[r²SCAN] WFe4Pd (space group F-43m): E_hull = 158 meV/atom, cohesive energy per atom = 5.01 eV atom⁻¹, DOS at EF = 0.69 per eV per atom, bare Sommerfeld coefficient = 9.78 mJ/(mol K²), crystallographic density Dx = 11.21 g cm⁻³, E_form (SOC) = 0.118 eV atom⁻¹
[r²SCAN] TiCoPt (space group Cmcm): E_hull = 59 meV/atom, cohesive energy per atom = 5.64 eV atom⁻¹, DOS at EF = 0.54 per eV per atom, bare Sommerfeld coefficient = 3.84 mJ/(mol K²), crystallographic density Dx = 12.15 g cm⁻³, E_form (SOC) = -0.606 eV atom⁻¹
[r²SCAN] CaUSbO2 (space group I4mm): E_hull = 31 meV/atom, cohesive energy per atom = 5.78 eV atom⁻¹, DOS at EF = 0.30 per eV per atom, bare Sommerfeld coefficient = 3.50 mJ/(mol K²), crystallographic density Dx = 7.25 g cm⁻³, E_form (SOC) = -2.644 eV atom⁻¹
[r²SCAN] YMnNiSi2 (space group I-4m2): E_hull = 13 meV/atom, cohesive energy per atom = 5.01 eV atom⁻¹, DOS at EF = 0.42 per eV per atom, bare Sommerfeld coefficient = 4.90 mJ/(mol K²), crystallographic density Dx = 5.43 g cm⁻³
[r²SCAN] LaPdAs (space group P6_3/mmc): E_hull = 0.0 meV/atom, cohesive energy per atom = 5.03 eV atom⁻¹, DOS at EF = 0.11 per eV per atom, bare Sommerfeld coefficient = 0.81 mJ/(mol K²), crystallographic density Dx = 7.90 g cm⁻³
[r²SCAN+rVV10] a-Ge41Te22As21Se16 (remark: a learned potential made the glass): phonon entropy at 300 K = 4.94 k_B per atom, energy of zero-point motion = 25.4 meV/atom
[r²SCAN] CrB-type VB (space group Cmcm): E_hull = 0.0 meV/atom, cohesive energy per atom = 6.35 eV atom⁻¹, DOS at EF = 0.28 per eV per atom, bare Sommerfeld coefficient = 1.34 mJ/(mol K²), crystallographic density Dx = 5.72 g cm⁻³ [experiment: density = 5.6 g/cm³]
[r²SCAN] YMn2Al10 (space group Cmcm): E_hull = 0.0 meV/atom, cohesive energy per atom = 3.87 eV atom⁻¹, DOS at EF = 0.37 per eV per atom, bare Sommerfeld coefficient = 11.3 mJ/(mol K²), crystallographic density Dx = 3.72 g cm⁻³
[r²SCAN] YAgCr2O8 (space group I-4): constant-volume heat capacity at 50 K = 44 J/(mol K), constant-volume heat capacity at 100 K = 108 J/(mol K), constant-volume heat capacity at 200 K = 182 J/(mol K), constant-volume heat capacity at 298 K = 222 J/(mol K), constant-volume heat capacity at 600 K = 271 J/(mol K), constant-volume heat capacity at 1000 K = 288 J/(mol K)
[r²SCAN] β-LuAlB4: E_hull = 0.0 meV/atom, cohesive energy per atom = 5.98 eV atom⁻¹, DOS at EF = 0.11 per eV per atom, bare Sommerfeld coefficient = 1.56 mJ/(mol K²), crystallographic density Dx = 6.95 g cm⁻³
[r²SCAN] PdCu2AgAu (space group C2/m): E_hull = 74 meV/atom, cohesive energy per atom = 3.68 eV atom⁻¹, DOS at EF = 0.29 per eV per atom, bare Sommerfeld coefficient = 3.40 mJ/(mol K²), crystallographic density Dx = 12.26 g cm⁻³, E_form (SOC) = -0.045 eV atom⁻¹
[r²SCAN] amorphous Ni63Ir28P9 alloy (remark: a learned potential made the glass; some cells are partly ordered): electronic density of states at the Fermi energy = 1.3 per eV per atom, bare band specific-heat coefficient γb = 3.7 ×10⁻⁴ k_B/K per atom
[r²SCAN] Y6Co2Ru (space group Immm): E_hull = 75 meV/atom, cohesive energy per atom = 4.60 eV atom⁻¹, DOS at EF = 0.72 per eV per atom, bare Sommerfeld coefficient = 15.39 mJ/(mol K²), crystallographic density Dx = 5.86 g cm⁻³
[r²SCAN] V5GaSi2 (space group I4/mcm): E_hull = 14 meV/atom, cohesive energy per atom = 4.94 eV atom⁻¹, DOS at EF = 0.76 per eV per atom, bare Sommerfeld coefficient = 14.24 mJ/(mol K²), crystallographic density Dx = 5.94 g cm⁻³
[PBEsol+DMFT] W3TiN4 (space group Pm): electronic specific heat coefficient Cel/T = 3.016 mJ/(mol K²)
[r²SCAN] Ni2Pd3Zn (space group Cmmm): E_hull = 76 meV/atom, cohesive energy per atom = 4.02 eV atom⁻¹, DOS at EF = 0.53 per eV per atom, bare Sommerfeld coefficient = 7.50 mJ/(mol K²), crystallographic density Dx = 10.43 g cm⁻³